According to r²SCAN+U, Bi2NiZrO6 (space group P21/c, #14) has an electron mass (at 13° from the normal to the bc plane) of 0.65 m_e, an electron mass (at 13° from c) of 0.84 m_e and an electron mass (along b) of 3.2 m_e.
According to DFT (r2SCAN), Ca3V2O8 (space group R-3m, #166) has an electron mass (in the ab plane) of 2.7 m_e and an electron mass (along c) of 2.7 m_e.
According to r²SCAN+rVV10, MgBr2·2H2O (space group C2/m, #12) has an electron mass (at 19° from [101]) of 0.33 m_e, an electron mass (along b) of 0.35 m_e and an electron mass (at 18° from [10−1]) of 0.38 m_e.
According to DFT (r2SCAN), Zr2PdPtSn2 (space group Pm) has an electron mass (at 18° from the normal to the bc plane) of 0.57 m_e, an electron mass (along b) of 0.87 m_e and an electron mass (at 18° from c) of 0.92 m_e.
According to r²SCAN+U, graftonite-type Mn3(PO4)2 (space group P21/c) has an electron mass (along b) of 0.43 m_e, an electron mass (at 14° from a) of 0.49 m_e and an electron mass (at 14° from the normal to the ab plane) of 0.53 m_e.
According to DFT (r2SCAN), CaPtH6 (space group R-3m, #166) has an electron mass (in the ab plane) of 0.44 m_e and an electron mass (along c) of 0.48 m_e.
At the r²SCAN+rVV10 level, In4Se3S (space group P63mc, #186) shows an electron mass (in the ab plane) of 0.17 m_e and an electron mass (along c) of 0.11 m_e.
According to DFT (r2SCAN), PdAsO4 (space group C2/c) has an electron mass (at 16° from the normal to the ab plane) of 10 m_e, an electron mass (at 16° from a) of 22 m_e and an electron mass (along b) of 24 m_e.
At the r²SCAN+U level, Ca4CoO6 (space group R-3c) shows an electron mass (in the ab plane) of 6.8 m_e and an electron mass (along c) of 8.8 m_e.
At the r²SCAN+rVV10 level, C11H18O3S2 (space group C2, #5) shows an electron mass (along a) of 27 m_e and an electron mass (along b) of 48 m_e.
At the r²SCAN+U+rVV10 level, TiH2I3 (space group P63/mmc) shows an electron mass (in the ab plane) of 23 m_e and an electron mass (along c) of 1.9 m_e.
At the r²SCAN+rVV10 level, CmSI (space group R-3m, #166) shows an electron mass (in the ab plane) of 4.2 m_e.
At the r²SCAN+U level, MgFeSnF6 (space group C2, #5) shows an electron mass (at 23° from [101]) of 0.63 m_e, an electron mass (at 20° from [10−1]) of 0.73 m_e and an electron mass (along b) of 0.74 m_e.
According to DFT (r2SCAN), AgRuO4F (space group C2/m, #12) has an electron mass (along b) of 2.2 m_e, an electron mass (at 18° from the normal to the ab plane) of 3.4 m_e and an electron mass (at 18° from a) of 8.8 m_e.
At the r²SCAN+rVV10 level, Cs3Er2Br9 (space group R-3c, #167) shows an electron mass (in the ab plane) of 9.1 m_e and an electron mass (along c) of 1.7 m_e.
According to r²SCAN+rVV10, Na2CeAcSe4 (space group P2/m) has an electron mass (along b) of 9.1 m_e and an electron mass (along c) of 23 m_e.
At the r²SCAN+rVV10 level, C12H12N2O4S2 (space group C2/c, #15) shows an electron mass (along b) of 2.4 m_e, an electron mass (normal to the ab plane) of 3.9 m_e and an electron mass (along a) of 31 m_e.
At the r²SCAN+rVV10 level, C9H10O2 (space group P21) shows an electron mass (at 3° from the normal to the bc plane) of 2.1 m_e, an electron mass (along b) of 3.7 m_e and an electron mass (at 3° from c) of 9.2 m_e.
At the DFT (r2SCAN) level, CaZrTeO6 (space group P312, #149) shows an electron mass (in the ab plane) of 0.53 m_e and an electron mass (along c) of 0.83 m_e.
According to r²SCAN+rVV10, K2CaMgAs2 (space group P-4m2, #115) has an electron mass (in the ab plane) of 0.19 m_e and an electron mass (along c) of 0.26 m_e.
At the DFT (r2SCAN) level, YAsO3 (space group R3m, #160) shows an electron mass (in the ab plane) of 0.91 m_e and an electron mass (along c) of 0.97 m_e.
According to r²SCAN+U, Bi2CoTiO6 (space group R3) has an electron mass (in the ab plane) of 2.0 m_e and an electron mass (along c) of 0.96 m_e.
According to r²SCAN+rVV10, LiSr2LaTe4 (space group P2/m, #10) has an electron mass (along b) of 0.30 m_e, an electron mass (along [101]) of 0.31 m_e and an electron mass (along [10−1]) of 3.8 m_e.
At the r²SCAN+U level, LiCuMnO4 (space group Imma, #74) shows an electron mass (along b) of 0.73 m_e, an electron mass (along c) of 0.75 m_e and an electron mass (along a) of 0.84 m_e.